Computed values

* trigonal Pb5C3Ge2 (P3m1, No. 156): PET-MAD-S 1.6 (machine-learned potential) unit-cell volume 239.1 Å³, number of atoms in the cell 10
* tetragonal MoPd14Cu (P4/mmm, No. 123): r2SCAN meta-GGA unit cell volume (Z = 1) 235.5 Å³
* tetragonal LaBe2N2 (I4_1/amd, No. 141): r2SCAN meta-GGA volume of the unit cell 264.0 Å³, number of atoms in the cell 20
* orthorhombic Rb2AuTaSe4 (Fddd, No. 70): DFT (PBE) unit-cell volume 2173 Å³, number of formula units Z 8
* orthorhombic niobium dioxyfluoride (Amm2, No. 38): vdW-DF-cx cell volume V 243.5 Å³, number of atoms in the cell 16
* tetragonal KHg2GaSe4 (I-4, No. 82): DFT (PBEsol) unit cell volume (Z = 2) 478.6 Å³
* tetragonal BaIrN (P4/mmm, No. 123): r²SCAN+D3 unit cell volume (Z = 1) 63.81 Å³, volume per atom 21.27 Å³
* CaGaSiH (P3m1): DFT (PBE) volume of the unit cell 70.08 Å³, number of atoms in the cell 4, volume per atom 17.52 Å³
* monoclinic C3BrN (P2_1/m, No. 11): HSE06+D3 cell volume V (10 atoms) 204.0 Å³, volume per atom 20.40 Å³
* CdGeO3 (R-3c): r2SCAN meta-GGA cell volume (hexagonal axes, 30 atoms) 311.3 Å³
* rhombohedral Pt2NiCuAl2 (R3m, No. 160): AM05 volume of the conventional unit cell (hexagonal axes) 287.7 Å³, number of formula units Z 3
* monoclinic Ge6SSe3Te2 (Cm, No. 8): RPBE unit-cell volume (Z = 2) 632.8 Å³
* tetragonal BaCu6Si2 (P4/mmm, No. 123): r²SCAN+rVV10 cell volume 146.7 Å³, number of atoms in the cell 9, volume per atom 16.30 Å³
* orthorhombic PtSi2C2Sn (Imm2, No. 44): DFT (PBE) unit cell volume 172.3 Å³, number of atoms in the cell 12, volume per atom 14.36 Å³
* PdAuSn8 (C222): MACE-MPA-0 (machine-learned potential) volume of the unit cell (Z = 2) 507.9 Å³, volume per atom 25.39 Å³
* orthorhombic Y2ScRhGa3Sn2 (Amm2, No. 38): r2SCAN meta-GGA cell volume V (18 atoms) 377.6 Å³
* InZrS3Cl (P21/m): r²SCAN+rVV10 cell volume V 284.3 Å³, number of atoms in the cell 12, volume per atom 23.69 Å³
* tetragonal ZrNbCN (P4/mmm, No. 123): DFT (PBE) unit cell volume (4 atoms) 47.22 Å³, volume per atom 11.80 Å³
* cubic Cs3(NH3)4F3 (I-43d, No. 220): r2SCAN meta-GGA unit cell volume (Z = 4) 1082 Å³
* tetragonal Y2RhZn (P4/mmm, No. 123): DFT (PBE) volume of the conventional unit cell (Z = 1) 86.06 Å³
* 3C-silicon carbide: DFT (PBEsol) volume of the conventional unit cell (Z = 4) 82.70 Å³
* CdZnSeTe (P3m1): PET-MAD-S 1.6 (machine-learned potential) volume of the conventional unit cell 114.7 Å³, number of formula units Z 1
* trigonal bismuth telluroiodide (P3m1, No. 156): PBE0 conventional cell volume (3 atoms) 123.4 Å³
* orthorhombic VP2O7 (Fdd2, No. 43): r²SCAN+U unit cell volume (80 atoms) 1028 Å³